DFT results

LDA predicts that Sc₂GaAl₃N₆ in P3m1 has a volume of the unit cell (12 atoms) of 111.1 Å³.
GGA-PBEsol predicts that Nb₄VCN₄ in P6̄m2 has a volume of the conventional unit cell (Z = 1) of 103.4 Å³ and a volume per atom of 10.34 Å³.
r2SCAN0 predicts that CsCl-type HfRu has a unit cell volume (2 atoms) of 33.54 Å³.
r²SCAN gives BaCaSi in P4/nmm a volume of the conventional unit cell (Z = 2) of 202.7 Å³.
GGA-PBE predicts that Ba2CaIrO6 in Fm-3m has a volume of the unit cell of 608.0 Å³ and a number of atoms in the cell of 40.
SevenNet-0 (machine-learned potential) gives HfSnSi2O8 in I-4m2 a cell volume (Z = 2) of 265.5 Å³.
GGA-PBEsol predicts that Mg₂PbZnTe₄ in Pm has a volume of the conventional unit cell of 262.6 Å³ and a number of formula units Z of 1.
r²SCAN gives ScZr₂N in Cmmm a unit cell volume of 146.2 Å³ and a number of formula units Z of 2.
r²SCAN gives strontium phosphide (Sr₃P₂) in C2/m a unit cell volume of 980.1 Å³ and a number of formula units Z of 6.
r²SCAN predicts that NiRhPd in Pmm2 has a volume of the unit cell of 79.86 Å³ and a number of formula units Z of 2.
r²SCAN predicts that PbGeS₂O₈ in R3̄m has a volume of the unit cell (hexagonal axes) of 445.2 Å³ and a number of formula units Z of 3.
r²SCAN predicts that K₂CaI₃Br in Cm has a cell volume V (14 atoms) of 549.9 Å³.
HISS+SOC predicts that Ba₂Rh in P3̄m1 has a cell volume (Z = 1) of 134.3 Å³.
r²SCAN predicts that Sr₂ZrPt₇Ge₃ in I4̄m2 has a unit cell volume (26 atoms) of 496.6 Å³ and a volume per atom of 19.10 Å³.
LDA predicts that La3Pb7 in Cmmm has a volume of the unit cell of 572.3 Å³ and a number of atoms in the cell of 20.
LDA predicts that BaMgSbF in P4/nmm has a unit cell volume (Z = 2) of 194.6 Å³.
r²SCAN predicts that Ba₃Fe₂O₈ in C2/m has a cell volume V of 404.0 Å³ and a number of atoms in the cell of 26.
r²SCAN gives Hf3ZrO8 in P2/m a conventional cell volume (12 atoms) of 150.2 Å³.
r²SCAN gives LaGaGe in Cc a cell volume V of 280.9 Å³ and a number of formula units Z of 4.
GGA-PBEsol gives BaSrPb2O6 in Imm2 a volume of the conventional unit cell of 304.7 Å³ and a number of formula units Z of 2.
PBE+D3(BJ) predicts that Pb₂SiGeN₄ in P3m1 has a unit cell volume of 126.2 Å³ and a number of formula units Z of 1.
MACE-MPA-0 (machine-learned potential) predicts that Al3PAs2 in Imm2 has a unit cell volume (Z = 2) of 269.1 Å³ and a volume per atom of 22.42 Å³.
PET-OMat-S (machine-learned potential) predicts that Ag₂In₄BiSbTe₄ in C222 has a cell volume of 868.2 Å³ and a number of atoms in the cell of 24.
GGA-PBE predicts that PbCd5Se3S2Te in Cm has a volume of the conventional unit cell of 752.1 Å³ and a number of formula units Z of 2.